Calculated properties

Q: What does r2SCAN give for lithium gallate in Pna21, orthorhombic (elements: metals)?
A: The energy of the cheapest swap of two unlike atoms is 2.07 eV.

Task: estimate the r2SCAN result for AuSn3Se2 in I4/mmm.
Answer: energy of the cheapest swap of two unlike atoms 0.98 eV

Task: estimate the r²SCAN+rVV10 result for Mg4PoSe3 in P-6m2 (elements: metals).
Answer: energy of the cheapest swap of two unlike atoms 7.00 eV

Q: What does r2SCAN give for Co3InN in Pm-3m, cubic (elements: metals)?
A: The energy of the cheapest swap of two unlike atoms is 3.28 eV.

Task: estimate the LDA result for Sc6Cu16Si7 in Fm-3m, cubic (elements: metals).
Answer: energy of the cheapest swap of two unlike atoms 0.91 eV

Task: estimate the r²SCAN+U+rVV10 result for ScCrBr6 in P-31c, trigonal (elements: metals).
Answer: energy of the cheapest swap of two unlike atoms -0.11 eV

Task: estimate the r²SCAN+rVV10 result for RuTeSe in P213, cubic (elements: metals).
Answer: energy of the cheapest swap of two unlike atoms 5.16 eV

Task: estimate the r2SCAN result for Sr5Bi2O2 in Pbam, orthorhombic (elements: metals).
Answer: energy of the cheapest swap of two unlike atoms 7.53 eV

Q: What does r2SCAN give for gamma′-trinickel aluminide in Pm-3m, cubic?
A: The energy of the cheapest swap of two unlike atoms is 1.09 eV.

Task: estimate the r2SCAN result for Fe3Co2 in I4/mmm, tetragonal (elements: metals).
Answer: energy of the cheapest swap of two unlike atoms 0.34 eV

Q: What does r2SCAN give for PrMnNi4 in F-43m, cubic (elements: metals)?
A: The energy of the cheapest swap of two unlike atoms is 0.46 eV.

Task: estimate the r²SCAN+rVV10 result for Cs2GaTaSe4S in C2, monoclinic (elements: metals).
Answer: energy of the cheapest swap of two unlike atoms 1.65 eV

Task: estimate the HSE06 result for Cu2InGaS4 in I-42m, tetragonal.
Answer: energy of the cheapest swap of two unlike atoms 0.16 eV